Computed values

Task: estimate the r2SCAN result for Y$_{2}$RuAg$_{2}$ in No. 139.
Answer: mean Bader basin volume (Y) 15.4 Å³, mean Bader basin volume (Ru) 27.5 Å³ and mean Bader basin volume (Ag) 22.4 Å³

Q: What does r2SCAN+rVV10 give for Rb3TlSb2 in Ibam?
A: The mean Bader basin volume (Rb) is 33.9 Å³, the mean Bader basin volume (Tl) is 29.8 Å³ and the mean Bader basin volume (Sb) is 60.7 Å³.

Task: estimate the r2SCAN result for VCrRh2 in P4/mmm.
Answer: mean Bader basin volume (V) 9.8 Å³, mean Bader basin volume (Cr) 10.3 Å³ and mean Bader basin volume (Rh) 16.9 Å³

Q: What does r2SCAN+rVV10 give for CaAu$_{2}$SnSe$_{4}$ in No. 23?
A: The mean Bader basin volume (Ca) is 15.7 Å³, the mean Bader basin volume (Au) is 28.0 Å³, the mean Bader basin volume (Sn) is 19.8 Å³ and the mean Bader basin volume (Se) is 31.3 Å³.

Q: What does r2SCAN+rVV10 give for rock-salt HoTe?
A: The mean Bader basin volume (Ho) is 17.9 Å³ and the mean Bader basin volume (Te) is 38.2 Å³.

Q: What does r2SCAN give for Pd2CuZn6 in P6/mmm?
A: The mean Bader basin volume (Pd) is 16.9 Å³, the mean Bader basin volume (Cu) is 13.8 Å³ and the mean Bader basin volume (Zn) is 12.6 Å³.

Q: What does r2SCAN+U give for CoPtAsO$_{6}$ in No. 163?
A: The mean Bader basin volume (Co) is 9.0 Å³, the mean Bader basin volume (Pt) is 11.9 Å³, the mean Bader basin volume (As) is 5.9 Å³ and the mean Bader basin volume (O) is 11.0 Å³.

Q: What does r2SCAN give for La$_{2}$MgFeC in No. 123?
A: The mean Bader basin volume (La) is 26.4 Å³, the mean Bader basin volume (Mg) is 25.1 Å³, the mean Bader basin volume (Fe) is 20.4 Å³ and the mean Bader basin volume (C) is 15.3 Å³.

Task: estimate the r2SCAN+rVV10 result for CaMgHgCl$_{6}$ in No. 163.
Answer: mean Bader basin volume (Ca) 13.4 Å³, mean Bader basin volume (Mg) 5.5 Å³, mean Bader basin volume (Hg) 19.4 Å³ and mean Bader basin volume (Cl) 30.4 Å³

Q: What does r2SCAN give for ScFe$_{5}$ in No. 216?
A: The mean Bader basin volume (Sc) is 10.2 Å³ and the mean Bader basin volume (Fe) is 13.9 Å³.

Task: estimate the r2SCAN+rVV10 result for CaMnC in No. 129.
Answer: mean Bader basin volume (Ca) 18.8 Å³, mean Bader basin volume (Mn) 9.6 Å³ and mean Bader basin volume (C) 16.4 Å³

Task: estimate the r2SCAN+rVV10 result for C$_{13}$H$_{15}$NO$_{4}$ in No. 2.
Answer: mean Bader basin volume (C) 9.2 Å³, mean Bader basin volume (H) 6.5 Å³, mean Bader basin volume (O) 14.4 Å³ and mean Bader basin volume (N) 14.5 Å³

Q: What does r2SCAN+U give for Ca2NiTe4O10Cl2 in P-1?
A: The mean Bader basin volume (Ca) is 12.0 Å³, the mean Bader basin volume (Ni) is 9.1 Å³, the mean Bader basin volume (Te) is 18.8 Å³, the mean Bader basin volume (Cl) is 29.5 Å³ and the mean Bader basin volume (O) is 14.8 Å³.

Task: estimate the r2SCAN+U result for Sr$_{2}$Y$_{2}$Cu$_{2}$O$_{7}$ in No. 46.
Answer: mean Bader basin volume (Sr) 16.5 Å³, mean Bader basin volume (Y) 13.2 Å³, mean Bader basin volume (Cu) 9.4 Å³ and mean Bader basin volume (O) 14.0 Å³

Q: What does r2SCAN+rVV10 give for spinel ZnSc$_{2}$Te$_{4}$?
A: The mean Bader basin volume (Zn) is 17.1 Å³, the mean Bader basin volume (Sc) is 11.7 Å³ and the mean Bader basin volume (Te) is 41.6 Å³.

Task: estimate the r2SCAN result for orthorhombic Bi$_{2}$SiO$_{5}$ in No. 36.
Answer: mean Bader basin volume (Bi) 18.4 Å³, mean Bader basin volume (Si) 2.9 Å³ and mean Bader basin volume (O) 14.4 Å³

Task: estimate the r2SCAN+rVV10 result for C6H13N3O11P2Zn2 in P-1.
Answer: mean Bader basin volume (N) 14.0 Å³, mean Bader basin volume (H) 3.5 Å³, mean Bader basin volume (Zn) 11.0 Å³, mean Bader basin volume (C) 7.9 Å³, mean Bader basin volume (P) 2.8 Å³ and mean Bader basin volume (O) 16.9 Å³

Task: estimate the r2SCAN+U result for Rb$_{3}$CuMn$_{2}$Cl$_{9}$ in No. 12.
Answer: mean Bader basin volume (Rb) 27.2 Å³, mean Bader basin volume (Cu) 11.0 Å³, mean Bader basin volume (Mn) 11.0 Å³ and mean Bader basin volume (Cl) 29.1 Å³

Task: estimate the r2SCAN result for LiAgPtCl$_{6}$ in No. 163.
Answer: mean Bader basin volume (Li) 3.5 Å³, mean Bader basin volume (Ag) 19.1 Å³, mean Bader basin volume (Pt) 14.5 Å³ and mean Bader basin volume (Cl) 26.8 Å³

Q: What does r2SCAN give for Mg$_{2}$CuAuSb$_{2}$ in No. 6?
A: The mean Bader basin volume (Mg) is 6.5 Å³, the mean Bader basin volume (Cu) is 19.3 Å³, the mean Bader basin volume (Au) is 29.8 Å³ and the mean Bader basin volume (Sb) is 32.7 Å³.

Q: What does r2SCAN+rVV10 give for C$_{12}$H$_{12}$N$_{2}$O$_{8}$U in No. 2?
A: The mean Bader basin volume (N) is 15.2 Å³, the mean Bader basin volume (H) is 4.5 Å³, the mean Bader basin volume (U) is 14.4 Å³, the mean Bader basin volume (C) is 8.9 Å³ and the mean Bader basin volume (O) is 16.5 Å³.

Q: What does r2SCAN+rVV10 give for K3ClF2 in Immm?
A: The mean Bader basin volume (K) is 20.4 Å³, the mean Bader basin volume (Cl) is 38.4 Å³ and the mean Bader basin volume (F) is 19.1 Å³.

Task: estimate the r2SCAN result for MnCoAs$_{2}$ in No. 58.
Answer: mean Bader basin volume (Mn) 10.7 Å³, mean Bader basin volume (Co) 11.6 Å³ and mean Bader basin volume (As) 19.9 Å³

Task: estimate the r2SCAN result for Au$_{2}$InSn$_{2}$ in No. 11.
Answer: mean Bader basin volume (Au) 25.0 Å³, mean Bader basin volume (In) 19.4 Å³ and mean Bader basin volume (Sn) 24.4 Å³

Task: estimate the r2SCAN result for Pd8Ag2Bi in C2/m.
Answer: mean Bader basin volume (Pd) 16.0 Å³, mean Bader basin volume (Ag) 15.5 Å³ and mean Bader basin volume (Bi) 17.9 Å³

Task: estimate the r2SCAN result for Sc$_{5}$Mg$_{2}$Ni$_{2}$Au in No. 127.
Answer: mean Bader basin volume (Sc) 13.4 Å³, mean Bader basin volume (Mg) 16.1 Å³, mean Bader basin volume (Ni) 33.0 Å³ and mean Bader basin volume (Au) 35.3 Å³

Task: estimate the r2SCAN result for AlNb$_{3}$(PO$_{4}$)$_{6}$ in No. 146.
Answer: mean Bader basin volume (Al) 3.2 Å³, mean Bader basin volume (Nb) 8.8 Å³, mean Bader basin volume (P) 2.8 Å³ and mean Bader basin volume (O) 16.3 Å³

Q: What does r2SCAN give for Fe2Co2Ni2GaAl in P-4m2?
A: The mean Bader basin volume (Fe) is 10.9 Å³, the mean Bader basin volume (Co) is 13.4 Å³, the mean Bader basin volume (Ni) is 13.6 Å³, the mean Bader basin volume (Ga) is 12.0 Å³ and the mean Bader basin volume (Al) is 5.9 Å³.

Task: estimate the r2SCAN+rVV10 result for La$_{4}$GeSbTe$_{2}$ in No. 10.
Answer: mean Bader basin volume (La) 24.5 Å³, mean Bader basin volume (Ge) 38.7 Å³, mean Bader basin volume (Sb) 43.2 Å³ and mean Bader basin volume (Te) 43.8 Å³

Q: What does r2SCAN+rVV10 give for CsRbTlBi in No. 44?
A: The mean Bader basin volume (Cs) is 40.6 Å³, the mean Bader basin volume (Rb) is 32.4 Å³, the mean Bader basin volume (Tl) is 44.1 Å³ and the mean Bader basin volume (Bi) is 56.2 Å³.

Q: What does r2SCAN give for Zr$_{2}$ZnAl$_{3}$ in No. 166?
A: The mean Bader basin volume (Zr) is 17.2 Å³, the mean Bader basin volume (Zn) is 20.1 Å³ and the mean Bader basin volume (Al) is 16.4 Å³.

Q: What does r2SCAN give for CsAlF$_{4}$ in No. 140?
A: The mean Bader basin volume (Cs) is 32.8 Å³, the mean Bader basin volume (Al) is 3.1 Å³ and the mean Bader basin volume (F) is 14.4 Å³.